Simulation summary

| compound | symmetry | theory | elastic tensor component C11 [GPa] | elastic tensor component C12 [GPa] | elastic tensor component C13 [GPa] | elastic tensor component C33 [GPa] | elastic tensor component C44 [GPa] |
|---|---|---|---|---|---|---|---|
| Al3RhCo2Hf3 | P-62m | DFT (r2SCAN) | 239 | 102 | 130 | 180 | 105 |